## Ti2AsN (R3m)
r2SCAN meta-GGA results
PDOS(E_F) of titanium 3d orbitals per eV per atom of Ti: 0.27
PDOS(E_F) of arsenic 4s orbitals per eV per atom of As: 0.005
PDOS(E_F) of arsenic 4p orbitals per eV per atom of As: 0.034
PDOS(E_F) of nitrogen 2p orbitals per eV per atom of N: 0.029

## Hf2Ru5SiB2 (P4/mbm, #127)
r2SCAN meta-GGA results
enthalpy of formation: -0.8 eV/atom